{"formula": "manganese metagermanate ilmenite", "xc": "r²SCAN+U", "mean Bader atomic volume of manganese [Å³]": 10.0, "mean Bader atomic volume of germanium [Å³]": 6.2, "mean Bader atomic volume of oxygen [Å³]": 12.0}
{"formula": "Mn4GaGeC2", "sg": "P-6m2", "xc": "r2SCAN", "mean Bader atomic volume of manganese [Å³]": 9.5, "mean Bader atomic volume of gallium [Å³]": 16.7, "mean Bader atomic volume of germanium [Å³]": 16.5, "mean Bader atomic volume of carbon [Å³]": 9.5}